Calculated properties

| compound | symmetry | theory | remark | result |
|---|---|---|---|---|
| Ta6Ti2Zr | C2/m | DFT-PBEsol | - | unit cell volume 320.8 Å³; number of atoms in the cell 18; volume per atom 17.82 Å³ |
| InAlAsSb | P3m1 | DFT-PBE | - | unit cell volume 118.0 Å³; number of formula units Z 1 |
| In4N5Y | I-4m2 | r²SCAN-L | - | unit cell volume (20 atoms) 325.5 Å³; volume per atom 16.27 Å³ |
| BiNOSr4 | I4mm | DFT-PBEsol | - | unit cell volume (14 atoms) 370.7 Å³ |
| YGe2InTe5 | P3m1 | optB88-vdW | - | unit cell volume 278.3 Å³; number of formula units Z 1 |
| BaMgTa2N4 | I-4m2 | DFT-PBE | - | unit cell volume (16 atoms) 216.1 Å³ |
| MoS8W3 | Imm2 | MACE-MPA-0+D3(BJ) (machine-learned potential) | - | unit cell volume 430.9 Å³; number of formula units Z 2; volume per atom 17.95 Å³ |
| monoclinic lanthanum tantalate | - | DFT-PBEsol | - | unit cell volume 322.4 Å³; number of formula units Z 4 |
| CuC3NH4I | P-1 | r²SCAN+D3(BJ) | - | unit cell volume 247.2 Å³; number of formula units Z 2; volume per atom 12.36 Å³ |
| C6CaMgN6O6Sr | R3 | MACE-MPA-0 (machine-learned potential) | - | unit cell volume (hexagonal axes, Z = 3) 674.4 Å³; volume per atom 10.70 Å³ |
| Pb6S2Se3Te | C2/m | PET-OMAD-S (machine-learned potential) | - | unit cell volume 681.3 Å³; number of formula units Z 2 |
| BaCaMn4Bi4 | Pm | DFT-r2SCAN | not the ground state | unit cell volume (10 atoms) 280.8 Å³ |
| Rh2TaW5 | P-4m2 | DFT-PBEsol | - | unit cell volume (8 atoms) 123.8 Å³; volume per atom 15.47 Å³ |
| CdCs2O7Zn5 | Pmn21 | r²SCAN+rVV10 | - | unit cell volume (30 atoms) 435.6 Å³ |
| GaNScY2 | P4/mmm | DFT-r2SCAN | - | unit cell volume 98.75 Å³; number of atoms in the cell 5 |
| tungsten disulphide (WS2) | P63/mmc | optB86b-vdW | - | unit cell volume (Z = 2) 107.9 Å³; volume per atom 17.99 Å³ |